compound & space group & functional & result \\
\hline
In2NiAu3Sn3 & P3m1 & GGA-PBEsol & volume of the conventional unit cell (9 atoms) 200.5 Å³ \\
PtRuCu2Al6 & P3m1 & MACE-MPA-0 (machine-learned potential) & cell volume 154.6 Å³; number of formula units Z 1 \\
CsPbTlCl6 & P312 & GGA-PBEsol & volume of the unit cell (9 atoms) 332.8 Å³ \\
Sc2InN3 & I4/mmm & SevenNet-l3i5 (machine-learned potential) & volume of the unit cell (Z = 2) 144.4 Å³; volume per atom 12.03 Å³ \\
LiSr3RuO6 & R-3c & r²SCAN & unit cell volume (hexagonal axes) 893.0 Å³; number of atoms in the cell 66; volume per atom 13.53 Å³ \\
MgFeF6 & P42nm & r2SCAN+U & unit-cell volume (16 atoms) 195.4 Å³ \\
NaMgGaO3 & C2/c & r2SCAN+D3(BJ)-ATM & unit cell volume 274.3 Å³; number of formula units Z 4 \\
Hf2Zr3SiCN3 & Imm2 & GGA-PBEsol & cell volume V (20 atoms) 264.1 Å³ \\
SnGeSi & P3m1 & GGA-PBEsol & unit cell volume 153.4 Å³; number of atoms in the cell 6 \\
TiTaNbC3 & P3m1 & GGA-PBE & unit cell volume 65.73 Å³; number of atoms in the cell 6 \\
CuNiFeKrS4 & P21/m & r2SCAN+rVV10 & volume of the unit cell (Z = 2) 366.6 Å³ \\
Sr3Ge2B6O16 & P-1 & r²SCAN & volume of the unit cell (27 atoms) 295.4 Å³ \\